Calculated properties

At the r²SCAN level, HgVTeO₆ [C2/c, No. 15] shows a volume of 13.3 Å³ per atom.

According to SevenNet-l3i5 (machine-learned potential), FeCo₄ZnGa₂ [P4/mmm, No. 123] has a volume of 11.9 Å³ per atom.

According to HSE06, Ag2CdSe4 [I41/a] has a volume of 23.2 Å³ per atom.

At the PBEsol level, MoCo₄Rh₂Ga [P4/mmm, No. 123] shows a volume of 11.9 Å³ per atom.

According to rVV10, C₄Cl₃CoO₄Si [R3, No. 146] (at 3 GPa) has a volume of 16.1 Å³ per atom.

At the HSE12s level, Hf₂MnAu [P4/mmm, No. 123] shows a volume of 17.8 Å³ per atom.

According to r²SCAN, Y₂Pd₃CuGa₄ [P-4m2, No. 115] has a volume of 18.1 Å³ per atom.

According to PBEsol, GeSiC [P-3m1, No. 164] has a volume of 14.5 Å³ per atom.